Calculated properties

tetragonal Cu15Ga4Si (P4/mmm, tetragonal) was studied in DFT (r2SCAN), where its electrons per atom (filled shells, Cu 3d) equals 9.7, its band centre from the Fermi level (filled shells, Cu 3d) equals -3.49 eV, its electrons per atom (filled shells, Ga 4s) equals 1.3, its band centre from the Fermi level (filled shells, Ga 4s) equals -7.26 eV, its electrons per atom (filled shells, Ga 4p) equals 2.8 and its band centre from the Fermi level (filled shells, Ga 4p) equals -4.16 eV.

a trigonal NiMn(SeO4)2(10-11) slab (P-3m1, trigonal) (top layer half a layer of Ni, then 2 O, from the bulk band edges) was studied in r²SCAN+U, where its surface ionization energy equals 8.59 eV.

Within DFT (r2SCAN), WPtAu (P4/nmm) is found to have a bulk modulus of 222 GPa.

Within DFT (r2SCAN), monoclinic Cd2Hg2S3Te (Pm, monoclinic) is found to have a mean distance from S to its 4 nearest neighbours of 2.580 Å.

an I4_1/amd Sn (100)/P6_3/mcm Hf5Al3N (10-10) stack was studied in r²SCAN+rVV10, where its work of separation equals 2.10 J/m², its shortest distance across equals 2.64 Å and its contact potential equals -0.567 eV.

Within r²SCAN+rVV10, a Pm-3n Nb3Sn (100)/Fm-3m KF (100) stack is found to have a shortest distance across of 2.17 Å and an interface dipole of 2.49 eV.

tetragonal LiCdAl3P4 (P-4m2, tetragonal) was studied in r²SCAN+rVV10, where its bulk modulus equals 83 GPa.

Within r²SCAN+rVV10, Ir(111) on Al2O3(01−12) (corundum structure) is found to have a spacing of 2.13 Å.

CrNi2 (Immm) (on the lattice of MoNi2) was studied in LAK, where its density of states within about 0.2 eV of the Fermi level equals 0.984 states/eV per atom and its mean Fermi velocity equals 2.721 10⁵ m/s.

Within DFT (r2SCAN), non-crystalline NiHfAl (atomic ratio Ni:Hf:Al = 71:15:14) (remark: a learned potential made the glass) is found to have a density of 9.656 g/cm³ and a formation energy of -0.351 eV/atom.

tetragonal Ba2Ag4Zn3Ga (P-4m2, tetragonal) was studied in DFT (r2SCAN), where its mean Bader basin volume (Ba) equals 27.0 Å³, its mean Bader basin volume (Ag) equals 25.0 Å³, its mean Bader basin volume (Zn) equals 19.2 Å³ and its mean Bader basin volume (Ga) equals 21.3 Å³.

cubic GdMgNi4 (F-43m, cubic) was studied in DFT (r2SCAN), where its states at the Fermi level equals 0.51 per eV per atom.

Within DFT (r2SCAN), orthorhombic Zr2IrPt (Amm2, orthorhombic) is found to have a calculated band gap with spin-orbit coupling of 0.00 eV.

orthorhombic K2InMoF6 (Pmmn, orthorhombic) was studied in r²SCAN+U+rVV10, where its magnetic moment equals 0.30 μB per atom.

triclinic C17H14N2O4 (P-1, triclinic) was studied in r²SCAN+rVV10, where its electron mass (at 15° from the normal to the ab plane) equals 4.7 m_e and its electron mass (at 8° from b) equals 18 m_e.

orthorhombic CsRbAuBi (Ama2, orthorhombic) was studied in DFT (PBEsol), where its bulk modulus equals 13 GPa.

Within DFT (r2SCAN), monoclinic Ti2CoSi2 (C2/m, monoclinic) is found to have a mean energy of a set of vacancies of 2.02 eV.

TiGeVO6 (P42nm) was studied in r²SCAN+U (remark: has imaginary modes), where its most imaginary phonon frequency equals -29 cm-1 and its highest phonon frequency equals 825 cm-1.

Within DFT (r2SCAN), orthorhombic SmPdAl (Pnma, orthorhombic) is found to have a field gradient Vzz (Pd) of 15.2 ×10²¹ V/m², a field gradient's asymmetry (Pd) of 0.26, a quadrupole coupling size (Pd) of 242 MHz, a highest NQR line (Pd) of 71.6 MHz, a field gradient Vzz (Al) of -1.18 ×10²¹ V/m² and a field gradient's asymmetry (Al) of 0.16.

Within r²SCAN with HSE06 band edges, a Bi(i) center in cubic Bi12SnO20 (I23, cubic) (in the growth that favours it most) (remark: further charges may be stable) is found to have a formation energy with Fermi level at valence band top (charge +3) of -3.33 eV.

triclinic RbLuP2S6 (P-1, triclinic) was studied in r²SCAN shifted to the HSE06 gap, where its onset of direct absorption at 1 per μm equals 3.75 eV, its calculated onset above band gap equals 0.11 eV, its onset of direct absorption at 10 per μm equals 4.20 eV, its direct absorption at 589 nm equals 0.00 per μm and its efficiency of an ideal solar cell 0.5 μm thick by direct absorption equals 0.4 %.

Within DFT (r2SCAN), tetragonal Ba2SrMg (P4mm, tetragonal) is found to have a colour CIELAB (L*) of 78, a colour CIELAB (a*) of 4, a colour CIELAB (b*) of 5 and a colour CIELAB (C*) of 7.

Within DFT (r2SCAN), tetragonal Fr2(HF2)F2 (P4/mmm, tetragonal) is found to have an energy above hull of 18 meV/atom, a density of 5.52 g/cm³ and a formation energy with spin-orbit coupling of -2.187 eV/atom.

Within DFT (r2SCAN), hexagonal Pd2Sn (P6_3/mmc, hexagonal) is found to have a states at Fermi level with spin-orbit coupling of 0.42 per eV per atom.